Calculated properties

| Crystal | Space group | Case | Method | Remark | Result |
|---|---|---|---|---|---|
| tetragonal BCLaNi | P4/nmm | - | DFT-r2SCAN | - | volumetric mass density 6.60 g/cm3; decomposition energy ΔEd (compound minus competing phases) 61 meV/atom; cohesive energy (E_coh) 5.99 eV atom⁻¹; density of states at the Fermi energy 0.24 per eV per atom |
| trigonal Al2Si2Y | P-3m1 | - | PBEsol, Reuss's bound at 300 K | - | PBEsol-calculated K_Reuss at room temperature 79.8 GPa |
| tetragonal Au4Li2Na | I4/mmm | - | DFT-r2SCAN | - | computed band gap 0.00 eV |
| cubic LiRu2Sb | Fm-3m | - | DFT-r2SCAN | - | average volume per atom 14.4 A^3/atom |
| trigonal ordered AlP0.5As0.5 | P3m1 | biaxially strained by -1.2% in the (11-20) plane | DFT-HSE06 | - | computed band gap 2.15 eV |
| orthorhombic B4LuW2 | Immm | - | DFT-r2SCAN | - | ΔHf -0.56 eV atom⁻¹ |
| orthorhombic Ba2CaP2 | Ibam | - | DFT-r2SCAN | - | electron Fröhlich coupling constant α 1.54; Eb of the large electron polaron 35.3 meV; Fröhlich αh 1.72; large hole polaron binding energy 39.5 meV; high-frequency dielectric constant ε∞ used in the polaron model 7.06; total (electronic + ionic) dielectric constant used for polaron modeling 29.7 |
| Bi2Te3 | R-3m | sheet, 2 layers | MACE-MPA-0+D3(BJ) (machine-learned potential) | - | cleavage energy Ecl 0.48 J/m² |
| monoclinic AgAuBr2 | C2 | - | DFT-HSE06 | - | computed Eg (direct) 3.33 eV |
| cubic CaTe3 | Im-3m | wavelength: 633, thickness: 10 | PBEsol, for the best-conducting or the mean polarisation | - | lowest plasmon energy (best-conducting or mean polarization) 2.87 eV |
| K2Zn3Te4 | P42/nnm | - | DFT-HSE06 | - | computed band gap 2.19 eV |
| YAg2Al | Fm-3m | - | DFT-PBEsol | without LO-TO splitting | highest phonon wavenumber at q = 0 (without LO–TO splitting) 202 cm-1 |
| FeSi-type RuSi | P2_13 | - | DFT-PBEsol | - | average volume per atom 12.9 A^3/atom |
| RhAsS | P213 | - | DFT-r2SCAN | - | total magnetic moment per atom 0.00 μB per atom |
| HfTa2C3 | I4/mmm | - | DFT-PBEsol | - | ΔHf -0.80 eV atom⁻¹ |
| rhombohedral ordered In0.5Ga0.5Se0.5Te0.5 | R3m | biaxially strained by +1.2% in the (0001) plane | HSE06@PBE | - | computed band gap 0.42 eV |
| monoclinic CdCoCs2O4 | P2_1/m | - | r2SCAN+U | - | volumetric mass density 5.43 g/cm3; decomposition energy ΔEd (compound minus competing phases) 37 meV/atom |
| monoclinic P4V | C2/c | - | DFT-PBEsol | - | average volume per atom 15.3 A^3/atom |
| tetragonal Nb2NiO6 | P4_2/mnm | - | DFT-r2SCAN | - | volumetric mass density 5.58 g/cm3; cohesive energy (E_coh) 6.36 eV atom⁻¹ |
| Sn2SeTe | - | sheet, on the lattice of Ge2SeTe | rev-vdW-DF2 | - | mean nearest-neighbor separation 2.880 Å; out-of-plane distance between the outermost atoms 9.236 Å; average first-shell bond length around the Sn site 2.921 Å |
| SnGeSi2O8 | Immm | at 12 GPa | mBJ | - | mh* (harmonic average over directions) 1.500 mₑ |
| tetragonal GeNbS8SiY | I-4m2 | biaxially strained by -3% in the (001) plane | HSE06@PBE | - | computed band gap 1.88 eV |
| C16 Al2Cu | - | - | DFT-PBEsol | - | DOS within ~0.4 eV of EF 0.345 states/eV per atom |
| trigonal N2SiZn | P3m1 | 3 GPa | DFT-PBEsol | - | lowest zone-center optical phonon frequency (negative if imaginary) 160.7 cm-1; average lattice thermal conductivity at room temperature 68.95 W/(m·K); basal-plane (⊥ c) lattice thermal conductivity at room temperature 76.12 W/(m·K); c-axis κ_lat at room temperature 54.62 W/(m·K); directionally averaged lattice thermal conductivity at room temperature without isotope scattering 80.71 W/(m·K) |